Task: estimate the r²SCAN+rVV10 result for KLiSnBr6 (space group P-31c).
Answer: mean atoms-in-molecules (AIM) charge on K 0.85 e, mean atoms-in-molecules (AIM) charge on Li 0.91 e, mean atoms-in-molecules (AIM) charge on Sn 1.82 e and mean atoms-in-molecules (AIM) charge on Br -0.60 e

Q: What does DFT-r2SCAN give for cubic WNbTaTi (space group F-43m, cubic)?
A: The single-crystal elastic constant C11 is 276 GPa and the single-crystal elastic constant C44 is 44.4 GPa.

Q: What does r²SCAN+rVV10 give for orthorhombic ditungsten carbide (101) on top of rhombohedral NaTmS2(0001) (remark: this method failed a lab check: work of separation)?
A: The W_sep is 1.17 J m⁻².

Q: What does DFT-r2SCAN give for monoclinic GaCuLaSrO5 (space group Cm, monoclinic)?
A: The u_rms(Cu) along a at 298 K is 0.059 Å, the square root of the b-axis mean-square displacement of Cu at 298 K is 0.097 Å, the r.m.s. amplitude of thermal vibration of Cu along the c-axis at T = 298 K is 0.059 Å, the u_rms(Ga) along a at 298 K is 0.077 Å, the square root of the b-axis mean-square displacement of Ga at 298 K is 0.064 Å and the r.m.s. amplitude of thermal vibration of Ga along the c-axis at T = 298 K is 0.078 Å.